DFT results

Compound; Symmetry; Functional; Remark; Result
Si4TaV; Cm, No. 8; PBEsol+DMFT; -; coefficient of the T-linear term in the electronic heat capacity 9.846 mJ/(mol K²)
melt-quenched amorphous HfLaAlZrOxNy (Hf:La:Al:Zr = 37:31:25:7, O:N = 78:22); -; r²SCAN+rVV10; a learned potential made the glass; "lattice vibrational entropy at 300 K 2.51 k_B per atom; zero point energy EZP 67.2 meV atom⁻¹"